crystal	space group	case	theory	unscreened plasma frequency (r2SCAN, spin-orbit corrected where applicable) [eV]
ZrW7	P4/mmm	spin-orbit: if heavy	the bands' velocities (r²SCAN, with PBEsol's spin-orbit correction)	5.78
RuTa3	P4/mmm	spin-orbit: if heavy	the bands' velocities (r²SCAN, with PBEsol's spin-orbit correction)	5.18
In4HgNa	Cmmm	-	the bands' velocities (r²SCAN, with PBEsol's spin-orbit correction)	7.11